Within r2SCAN+rVV10, Rb2Na2CdP2 in R-3m, #166 is found to have a magnitude of CQ(Na) of 4.01 MHz, a highest NQR transition frequency for Na of 2.01 MHz, an EFG tensor eigenvalue Vzz for Cd of -32.9 ×10²¹ V/m², an asymmetry parameter η of the Cd EFG tensor of 0.00, an EFG tensor eigenvalue Vzz for P of 3.70 ×10²¹ V/m² and an asymmetry parameter η of the P EFG tensor of 0.00.
the Ta (110)–HfO2 (001) (baddeleyite structure) interface was studied in r2SCAN+rVV10 with HSE06 band edges, where its electron barrier height equals 1.39 eV.
TiCuAs2 in P4/nmm, #129 was studied in DFT-r2SCAN, where its magnitude of CQ(Cu) equals 4.75 MHz and its highest NQR transition frequency for Cu equals 2.38 MHz.
Within DD-RSH-CAM, ordered Ga0.25Al0.75P in Pmm2, #25 (biaxially strained by -0.75% in the (100) plane) is found to have a calculated band gap Eg of 2.25 eV.